DFT results

We ran r²SCAN+U on ZnMnGe2O6 (C2/c) and found that its elastic constant C11 is 138 GPa, its elastic constant C12 is 61.2 GPa, its elastic constant C13 is 53.1 GPa, its elastic constant C22 is 117 GPa, its elastic constant C23 is 74.2 GPa and its elastic constant C33 is 213 GPa. We ran r²SCAN+rVV10 on NbTiTe4 (C2/m, #12) and found that its minimum Ti–Te interatomic distance is 2.77 Å and its minimum Nb–Te interatomic distance is 2.80 Å.